Computed values

Q: What does rVV10 give for XeF2 [Fm-3m, cubic]?
A: The cell volume (Z = 4) is 244.6 Å³ and the volume per atom is 20.39 Å³.

Task: estimate the BLYP result for LaSnO [P4/nmm, tetragonal].
Answer: cell volume (6 atoms) 151.1 Å³

Task: estimate the DFT (PBE) result for wurtzite InN [P63mc, hexagonal].
Answer: cell volume (Z = 2) 66.08 Å³

Task: estimate the r²SCAN+rVV10 result for Cs2AgBiF11 [P1].
Answer: cell volume 276.3 Å³, number of atoms in the cell 15 and volume per atom 18.42 Å³

Q: What does r²SCAN+rVV10 give for Fe2PdS4 [P2/c, monoclinic]?
A: The cell volume is 292.3 Å³, the number of atoms in the cell is 14 and the volume per atom is 20.88 Å³.

Task: estimate the DFT (r2SCAN) result for Th3PaO8 [I4/mmm].
Answer: cell volume (Z = 2) 347.3 Å³

Q: What does optB86b-vdW give for SiSTe [R-3m, rhombohedral]?
A: The cell volume (hexagonal axes) is 405.3 Å³ and the number of atoms in the cell is 18.

Q: What does r²SCAN+U give for NiAsO3 [P-31m]?
A: The cell volume (Z = 2) is 125.6 Å³.

Task: estimate the DFT (r2SCAN) result for Lu6Ta3C8 [P-31m, trigonal].
Answer: cell volume (17 atoms) 235.6 Å³ and volume per atom 13.86 Å³

Q: What does DFT (PBEsol) give for NiAuSn4 [P21/c, monoclinic]?
A: The cell volume (Z = 2) is 269.9 Å³.

Task: estimate the DFT (PBE) result for LiLaSn [F-43m, cubic].
Answer: cell volume 390.0 Å³, number of atoms in the cell 12 and volume per atom 32.50 Å³

Q: What does DFT (r2SCAN) give for MgMnPd6 [I4mm, tetragonal]?
A: The cell volume is 240.8 Å³ and the number of atoms in the cell is 16.

Task: estimate the PET-OMat-S+D3(BJ) (machine-learned potential) result for Rb3K2LiAs2 [R-3m, rhombohedral].
Answer: cell volume (hexagonal axes) 793.9 Å³ and number of formula units Z 3

Task: estimate the optB88-vdW result for Mg4Pd3Au [R-3m, rhombohedral].
Answer: cell volume (hexagonal axes) 397.8 Å³ and number of formula units Z 3

Task: estimate the DFT (PBEsol) result for vacancy-ordered double perovskite Rb2HfCl6 [Fm-3m].
Answer: cell volume (Z = 4) 1007 Å³

Q: What does DFT (r2SCAN) give for Co2O [P-31m]?
A: The cell volume is 94.95 Å³, the number of atoms in the cell is 9 and the volume per atom is 10.55 Å³.

Task: estimate the PET-MAD-S 1.6+D3(BJ) (machine-learned potential) result for ThIrBi [F-43m, cubic].
Answer: cell volume 313.6 Å³ and number of formula units Z 4

Task: estimate the MACE-MPA-0 (machine-learned potential) result for ilmenite ZnSnO3.
Answer: cell volume (hexagonal axes) 356.7 Å³ and number of atoms in the cell 30

Task: estimate the SG4 result for CaLaAlSn [Amm2, orthorhombic].
Answer: cell volume (Z = 2) 233.4 Å³ and volume per atom 29.17 Å³

Task: estimate the DFT (PBEsol) result for Al5P3Sb2 [R3m].
Answer: cell volume (hexagonal axes, 30 atoms) 712.3 Å³

Q: What does hybrid DFT (HSE06) give for NbVAu [Cmmm, orthorhombic]?
A: The cell volume (Z = 4) is 191.8 Å³.

Task: estimate the DFT (r2SCAN) result for W6Fe6C [Fd-3m, cubic].
Answer: cell volume (104 atoms) 1337 Å³

Q: What does SevenNet-l3i5 (machine-learned potential) give for Ba3Mg3Au6Zn2Cd [C2, monoclinic]?
A: The cell volume (Z = 2) is 768.6 Å³ and the volume per atom is 25.62 Å³.

Q: What does DFT (PBEsol) give for Co5Al3 [Im-3m, cubic]?
A: The cell volume is 177.5 Å³ and the number of formula units Z is 2.

Q: What does DFT (r2SCAN) give for Sc2Ti2B5C [P-3m1, trigonal]?
A: The cell volume (20 atoms) is 208.6 Å³ and the volume per atom is 10.43 Å³.

Q: What does DFT (r2SCAN) give for In2Al5P7 [I-4m2, tetragonal]?
A: The cell volume is 613.5 Å³ and the number of formula units Z is 2.

Q: What does DFT (r2SCAN) give for KAg3ZrSeS3 [R3m, rhombohedral]?
A: The cell volume (hexagonal axes) is 732.0 Å³ and the number of formula units Z is 3.

Q: What does DFT (PBEsol) give for Ruddlesden-Popper Sr2SnO4 [I4/mmm, tetragonal]?
A: The cell volume is 207.3 Å³ and the number of atoms in the cell is 14.

Q: What does SevenNet-l3i5 (machine-learned potential) give for CeOF [P63/mmc]?
A: The cell volume is 82.84 Å³ and the number of atoms in the cell is 6.

Q: What does DFT (PBEsol) give for ilmenite-type MnGeO3?
A: The cell volume (hexagonal axes, Z = 6) is 313.9 Å³.

Task: estimate the DFT (PBE) result for Mg4Bi2O9 [P-3c1, trigonal].
Answer: cell volume 357.9 Å³ and number of formula units Z 2

Task: estimate the MACE-MPA-0 (machine-learned potential) result for SrMn2As2 [P-3m1, trigonal] (remark: not the ground state).
Answer: cell volume 107.7 Å³ and number of atoms in the cell 5